First-principles data

Sr2AlGe in P2_1/m by r²SCAN => average volume of strontium atoms by Bader partitioning 22.8 Å^3, average volume of aluminum atoms by Bader partitioning 34.3 Å^3, average volume of germanium atoms by Bader partitioning 43.9 Å^3
LiSiB6 in Cmce by r²SCAN => average volume of lithium atoms by Bader partitioning 3.2 Å^3, average volume of silicon atoms by Bader partitioning 8.8 Å^3, average volume of boron atoms by Bader partitioning 9.7 Å^3
Ba2Au3In4Sn in P-4m2 by r²SCAN => average volume of barium atoms by Bader partitioning 27.9 Å^3, average volume of gold atoms by Bader partitioning 30.2 Å^3, average volume of indium atoms by Bader partitioning 23.8 Å^3, average volume of tin atoms by Bader partitioning 29.1 Å^3
LaCu3Zn2 in Cmcm by r²SCAN => average volume of lanthanum atoms by Bader partitioning 23.0 Å^3, average volume of copper atoms by Bader partitioning 16.1 Å^3, average volume of zinc atoms by Bader partitioning 14.8 Å^3